Computed values

[HSE06 + spin-orbit coupling] tetragonal Ga₂SiSe (I-42d): undoped conductivity over relaxation time (a, 900 K) = 0.00035 ×10¹⁸ per Ω m s, undoped conductivity over relaxation time (c, 900 K) = 0.00035 ×10¹⁸ per Ω m s
[hybrid DFT (HSE06)] cubic Cs₂NaPCl₆ (Fm-3m): theoretical band gap = 3.5 eV
[DFT (r2SCAN)] monoclinic Hf₃Ti₂Al₄ (C2/m): mean Bader charge (Hf) = 0.80 e, mean Bader charge (Ti) = 0.75 e, mean Bader charge (Al) = -0.98 e
[DFT (r2SCAN)] Sb6AlN3As4 (R3m): density of states within about 0.4 eV of the Fermi level = 0.214 states/eV per atom
[r2SCAN's bands fitted to HSE06's (with spin-orbit coupling)] tetragonal CuGaGeTe₄ (I-4), temperature: 600, bands: hse06, carriers: electrons, doping: 19: band gap of the bands used, in HSE06 with spin-orbit coupling = 0.82 eV
[hybrid DFT (HSE06)] Mg2Y2O5 (P63/mmc): theoretical band gap = 4.5 eV
[DFT (PBEsol)] tetragonal NaCa₂GaO₄ (I-42m): static dielectric constant = 9
[r2SCAN+rVV10] trigonal Nb₃Te₄Se₂ (P3m1): largest spin moment within a sphere = 0.58 μB
[GW (G₀W₀@PBE)] cubic Sr₃CaSe₄ (Pm-3m): theoretical smallest direct gap = 3.443 eV
[DFT (r2SCAN)] triclinic TlHSeO₃ (P-1): mean Bader basin volume (Tl) = 28.3 Å³, mean Bader basin volume (H) = 1.5 Å³, mean Bader basin volume (Se) = 15.5 Å³, mean Bader basin volume (O) = 15.7 Å³
[DFT (r2SCAN)] tetragonal LaCu₂GaAl (P4/nmm): mean Bader basin volume (La) = 22.1 Å³, mean Bader basin volume (Cu) = 20.1 Å³, mean Bader basin volume (Ga) = 18.1 Å³, mean Bader basin volume (Al) = 12.5 Å³
[r2SCAN+rVV10] Pnma TcP3(100) on Pnna BiTaO4(110): work of separation = 1.32 J/m², shortest distance across = 1.54 Å, interface dipole = 0.10 eV
[MS-B86bl] trigonal Co₃CuAg₄ (P3m1) (remark: doubtful: it includes the strain energy of another functional's geometry): formation energy = 0.2 eV per atom
[r2SCAN with HSE06 band edges] Ag2TiF6 (P42/mnm), interstitial F, in the growth that favours it most (remark: further charges may be stable; Its formation energy is below zero at every Fermi level, so either the crystal takes up this defect in bulk, or a competing phase that would limit it isn't listed): formation energy with Fermi level at valence band top (charge 0) = -0.13 eV, formation energy with Fermi level at valence band top (charge -1) = 1.51 eV
[DFT (r2SCAN)] rhombohedral Mg₂AlCr₃S₈ (R-3m), temp. 600 K: lattice thermal conductivity (a) = 8.6 W/(m K), lattice thermal conductivity (b) = 8.6 W/(m K), lattice thermal conductivity (c) = 7.7 W/(m K)
[hybrid DFT (HSE06)] pyrite iridium oxide: theoretical gap of one spin = 2.55 eV